DFT results

compound; space group; theory; result
Mg2RhSi; P63/mmc; DFT-PBEsol; "cell volume V 132.0 Å³; number of formula units Z 2"
FeRu2; Cmcm, No. 63; DFT (r2SCAN); "cell volume V (Z = 4) 155.5 Å³; volume per atom 12.96 Å³"
Pr2Pt2In; P4/mbm, No. 127; DFT (r2SCAN); "cell volume V 241.6 Å³; number of atoms in the cell 10"
ZnSiAsP; I212121, No. 24; PET-OMAD-S (machine-learned potential); "cell volume V 319.8 Å³; number of formula units Z 4"
ZnIn2SiO6; P4/mmm, No. 123; DFT (r2SCAN); "cell volume V (10 atoms) 101.9 Å³; volume per atom 10.19 Å³"
TiRh2Zn; Fm-3m, No. 225; PET-OMAD-S (machine-learned potential); cell volume V (16 atoms) 217.4 Å³
LiCoO2; C2/m, No. 12; DFT (r2SCAN); "cell volume V (32 atoms) 255.7 Å³; volume per atom 7.990 Å³"
SnSiO4; Imm2; SevenNet-0+D3(BJ) (machine-learned potential); "cell volume V 508.1 Å³; number of formula units Z 4"
Mo5As4; I4/m; CHGNet 0.3.0 (machine-learned potential); cell volume V (Z = 2) 317.1 Å³
L12 Ag3In; -; PET-OMAD-S (machine-learned potential); "cell volume V 71.02 Å³; number of formula units Z 1; volume per atom 17.76 Å³"
Tl2Pt(CN)4; P-1; DFT (r2SCAN); cell volume V (Z = 1) 206.7 Å³
AuCu2S2; I4/mmm; rev-vdW-DF2; cell volume V (10 atoms) 170.6 Å³